C$_{11}$H$_{10}$N$_2$O$_5$ (P-1) by r2SCAN+rVV10 -> cell volume 518.0 Å³, number of formula units Z 2
A15 V$_3$Si by DFT-r2SCAN -> unit cell volume (8 atoms) 102.3 Å³
AlInSiS (Cc) by DFT-PBEsol -> unit cell volume (Z = 4) 383.6 Å³
Cd$_2$SSe (R3m) by DFT-PBEsol -> cell volume (hexagonal axes) 317.8 Å³, number of formula units Z 3
Hf$_3$Ni$_2$Zn (P4/mmm) by PET-OMat-S (machine-learned potential) -> unit cell volume (6 atoms) 99.70 Å³, volume per atom 16.62 Å³
RuPtPd4Si6 (I-42m) by DFT (LDA) -> cell volume (24 atoms) 369.5 Å³
K$_2$TeO$_4$ (I4/mmm) by DFT (LDA) -> volume of the conventional unit cell (14 atoms) 201.0 Å³
AlMoO3 (R-3) by r2SCAN+U -> volume of the unit cell (hexagonal axes, 30 atoms) 304.5 Å³, volume per atom 10.15 Å³
NaNbSe$_2$ (P6$_3$/mmc) by DFT-PBEsol -> volume of the conventional unit cell (Z = 2) 159.8 Å³
Ta$_2$Ru$_4$NiRh (P4/mmm) by DFT-r2SCAN -> volume of the unit cell 113.2 Å³, number of formula units Z 1
B2 MnZn by AM05 -> unit cell volume (2 atoms) 25.80 Å³
Sr$_2$CuAu$_4$Al$_3$ (P-4m2) by DFT-r2SCAN -> cell volume (Z = 1) 210.4 Å³
Rb$_2$Sn$_2$O$_3$ (R-3m) by DFT-PBE -> volume of the unit cell (hexagonal axes) 516.9 Å³, number of formula units Z 3
Hf8Zr7SbO32 (Cmm2) by DFT-r2SCAN -> volume of the conventional unit cell 2175 Å³, number of atoms in the cell 192
Cs2Hg3In (R-3m) by DFT-r2SCAN -> unit cell volume (hexagonal axes) 639.7 Å³, number of atoms in the cell 18
Cr$_3$Co$_{13}$ (Amm2) by DFT-r2SCAN -> cell volume (32 atoms) 360.0 Å³